First-principles data

monoclinic HfO2 (space group P21/c), La on Hf's site next to Lu on Hf's site / hybrid DFT (HSE06) (remark: the host may rearrange around La_Hf–Lu_Hf(0)) / transition level above valence band (0/-2) 1.17 eV / transition level below conduction band (0/-2) 4.52 eV
Ba3Sc4O9 (space group R-3m), Sm on Sc's site, site 6c at 0 0 0.16 / r²SCAN with HSE06 band edges (remark: further charges may be stable; 4f levels left out) / transition level above valence band (0/-1) 4.49 eV / transition level below conduction band (0/-1) 0.46 eV
AlN, C<sub>N</sub>-Ca<sub>Al</sub> associate / PBE0 (remark: C_N–Ca_Al(+4) may not be converged) / transition level above valence band (+4/0) 1.35 eV